AgCuInY in F-43m, no. 216 by r2SCAN meta-GGA → E_f -0.36 eV atom⁻¹
N2NiO6 in Pa-3, no. 205 by r2SCAN+U → E_f -0.60 eV atom⁻¹ [experiment: N2NiO6 (phase not stated): formation enthalpy -99.2 kcal/mol (298 K)]
AlZr2 in Cmcm, no. 63 by DFT (PBEsol) → E_f -0.31 eV atom⁻¹
Sc2InAlC in P4/mmm by r2SCAN meta-GGA → E_f -0.62 eV atom⁻¹
NSn2Zn in P63/mmc, no. 194 by r2SCAN meta-GGA → E_f 0.46 eV atom⁻¹
Au2In3 in P63/mmc, no. 194 by mBEEF → E_f -0.36 eV atom⁻¹
AgCa2Ge2 in C2/m, no. 12 by r2SCAN meta-GGA → E_f -0.61 eV atom⁻¹
ErP2Ti2Zr in I4mm, no. 107 by PET-OMat-S (machine-learned potential) → E_f -1.12 eV atom⁻¹
GeN4Sr4 in P-1, no. 2, spin-restricted by r2SCAN+rVV10 → E_f -0.83 eV atom⁻¹
Ag2BiNa4P in Amm2, no. 38 by r2SCAN meta-GGA → E_f -0.38 eV atom⁻¹
CFe3Nb3 in Fd-3m, no. 227 by DFT (PBEsol) → E_f -0.32 eV atom⁻¹
Cu3O4Sr in Pm-3n, no. 223 by r2SCAN+U → E_f -1.33 eV atom⁻¹